First-principles data

Task: estimate the PBE result for the (11-20) facet of Si₂CGe (#156) (5.1 Å thick film).
Answer: density of states N(E) averaged over approximately E_F ± 0.2 eV 0.479 states/eV per atom

Task: estimate the PBE result for the (100) surface of AuBiTe4 (P2/m) (5.9 Å film).
Answer: density of states N(E) averaged over approximately E_F ± 0.2 eV 0.812 states/eV per atom

Task: estimate the PBEsol result for CdSnS2 (P-4m2) (on the lattice of CdZnS2) (remark: doubtful).
Answer: density of states N(E) averaged over approximately E_F ± 0.2 eV 0.302 states/eV per atom

Q: What does LDA give for ZrVC₂ (#123)?
A: The density of states N(E) averaged over approximately E_F ± 0.2 eV is 0.458 states/eV per atom, the average electron speed at the Fermi level is 4.101 10⁵ m/s, the G_H is 189.6 GPa, the VRH-averaged elastic modulus E is 461.2 GPa, the elastic constant C11 is 510.4 GPa and the elastic constant C12 is 181.5 GPa.